Computed values

Crystal, Symmetry, Case, Theory, Result, experiment
GeSnTe2, "R-3m, rhombohedral", temperature: 300, "PET-OMAD, anharmonic (SCPH), at 300 K (on a structure that the potential relaxed and DFT didn't)", "SCPH atomic volume at 300 K using a machine learning interatomic potential 28.74 A^3/atom; S_vib (300 K, SCPH, MLIP) 190.8 J/(mol K)", -
CaCl2, Fd-3m, -, "r²SCAN, harmonic", ratio of the frequencies just above and just below the lowest phonon gap in r2SCAN (1 for a gapless spectrum) 1.08; E_ZPE (r2SCAN) 30.5 meV per atom; r2SCAN phonon entropy S_ph(298 K) 105.3 J/(mol K); r2SCAN harmonic phonon heat capacity at 298 K 70.5 J/(mol K), "CaCl2 (Pnnm): heat capacity 74.4 J/(mol K); CaCl2 (hydrophilite, Pnnm): standard entropy 104.6 J/(mol K) (298.15 K)"
zinc-blende cadmium(II) sulfide (CdS), "F-43m, cubic", -, DFT-PBEsol, average linear thermal expansion coefficient at 300 K 3.632 10⁻⁶/K; Gruneisen gamma at 300 K 0.435; heat capacity at constant pressure (300 K) 46.32 J/(mol K); entropy at 298.15 K 72.66 J/(mol K), "CdS (P63mc): Grüneisen parameter 0.61 (298 K), heat capacity 48.7 J/(mol K) (298 K); CdS (hexagonal, P63mc): linear thermal expansion coefficient 4 10⁻⁶/K (300 K); CdS (wurtzite, P63mc): standard entropy 71 J/(mol K) (298 K)"
Ge3Si, "P-4m2, tetragonal", -, DFT-PBEsol, lowest ω_opt(Γ) (< 0 if imaginary) 82.01 cm-1; average linear thermal expansion coefficient at 300 K 5.146 10⁻⁶/K; basal-plane linear expansion coefficient α_⊥ at 300 K 5.306 10⁻⁶/K; linear expansion coefficient α_∥c at 300 K 4.827 10⁻⁶/K; Gruneisen gamma at 300 K 0.683; heat capacity at constant pressure (300 K) 89.72 J/(mol K), -
LaNiPt4, P-6m2, -, "r²SCAN, harmonic, at constant volume", r2SCAN harmonic phonon heat capacity at 298 K 144.6 J/(mol K), -
NdRe4Si2 (neodymium rhenium silicide), "Cmmm, orthorhombic", -, "PBEsol, quasi-harmonic to first order, at constant pressure", molar heat capacity C_p at 300 K using the PBEsol functional 163.8 J/(mol K), -
SrLaTc4Si4 (strontium lanthanum technetium silicide), "Cmmm, orthorhombic", -, "a learned potential, quasi-harmonic to first order, at constant pressure, on a structure that the potential relaxed and DFT didn't", heat capacity at constant pressure at 300 K by a learned potential 226 J/(mol K), -
BaSr3Te4, Pm-3m, -, PET-OMAD-S (machine-learned potential), average linear thermal expansion coefficient at 300 K 19.05 10⁻⁶/K; Gruneisen gamma at 300 K 1.784; heat capacity at constant pressure (300 K) 202.16 J/(mol K); entropy at 298.15 K 380.56 J/(mol K), -
CsTc2As2 (cesium technetium arsenide), "I4/mmm, tetragonal", -, "a learned potential, harmonic, at constant volume, on a structure that the potential relaxed and DFT didn't", harmonic heat capacity at 298 K by a learned potential 117.5 J/(mol K), -
Rb2Sn2O3, R-3m, -, "a learned potential, harmonic, on a structure that the potential relaxed and DFT didn't", edge ratio ν_high/ν_low of the lowest-lying vibrational band gap predicted by an ML potential (1 for a gapless spectrum) 1.74; E_ZP (ML potential) 39.1 meV per atom; vibrational contribution to the entropy at T = 298 K (ML potential) 242.9 J/(mol K), -
Be7FNbO9, "P2, monoclinic", -, "a learned potential, harmonic, on a structure that the potential relaxed and DFT didn't", edge ratio ν_high/ν_low of the lowest-lying vibrational band gap predicted by an ML potential (1 for a gapless spectrum) 1; E_ZP (ML potential) 107.2 meV per atom; vibrational contribution to the entropy at T = 298 K (ML potential) 166 J/(mol K), -
Ge5Sn, I-4m2, -, PET-OMAD-S (machine-learned potential), lowest ω_opt(Γ) (< 0 if imaginary) 53.01 cm-1; average linear thermal expansion coefficient at 300 K 6.038 10⁻⁶/K; Gruneisen gamma at 300 K 0.663; heat capacity at constant pressure (300 K) 141.00 J/(mol K); entropy at 298.15 K 216.00 J/(mol K), -
La-Hf-Zn compound LaHf4Zn8, "P6/mmm, hexagonal", element: La, "a learned potential, harmonic, at constant volume, on a structure that the potential relaxed and DFT didn't", harmonic heat capacity at 298 K by a learned potential 313 J/(mol K), -
Heusler TiPd2Al, Fm-3m, -, PET-OMAD-S (machine-learned potential), lowest ω_opt(Γ) (< 0 if imaginary) 80.28 cm-1; average linear thermal expansion coefficient at 300 K 14.40 10⁻⁶/K; Gruneisen gamma at 300 K 2.588; heat capacity at constant pressure (300 K) 97.00 J/(mol K); entropy at 298.15 K 147.16 J/(mol K), -
In2AlAs3 (indium aluminum arsenide), "Imm2, orthorhombic", -, PET-OMAD-S (machine-learned potential), lowest ω_opt(Γ) (< 0 if imaginary) 49.65 cm-1; average linear thermal expansion coefficient at 300 K 4.861 10⁻⁶/K; Gruneisen gamma at 300 K 0.570; heat capacity at constant pressure (300 K) 140.16 J/(mol K); entropy at 298.15 K 215.76 J/(mol K), -
La-Cd-Al compound La2CdAl3, "R-3m, rhombohedral", -, "PBEsol, quasi-harmonic to first order, at constant pressure, with the electrons' part, if any", molar heat capacity C_p at 300 K using the PBEsol functional 147.0 J/(mol K), -